DFT results

compound; space group; functional; result
KNaO; F-43m; DFT (r2SCAN); magnetic moment 0.00 μB/formula unit
Pd4PtInP; P4/mmm; DFT (r2SCAN); magnetic moment 0.00 μB per formula unit
Be2GeSiP4; I-4; hybrid DFT (HSE06); total magnetization 0.00 μB per formula unit
Ni2CrTiO6; R3; DFT (r2SCAN); magnetic moment 2.0 μB per formula unit
CaRh2SiB; Cmcm; DFT (r2SCAN); total magnetic moment per formula unit 0.00 μB
zinc-blende InP; F-43m; hybrid DFT (HSE06); total spin moment 0.00 μB/formula unit
MnFeBr4; C2/m; r2SCAN+U+rVV10; total magnetization 1.00 μB per formula unit
LaCrN2; Fdd2; DFT (r2SCAN); total spin moment per formula unit 2.99 μB
LaAuSb; P63/mmc; r2SCAN+rVV10; total magnetization 0.00 μB per formula unit
Mn16Ge9; I4/mmm; DFT (r2SCAN); total magnetization per formula unit 0.00 Bohr magnetons
CsTcH2F8; P-1; DFT (r2SCAN); total magnetic moment per formula unit 2.00 μB
La2GdHfO5N; Cmc21; DFT (r2SCAN); net magnetic moment 0.00 μB/formula unit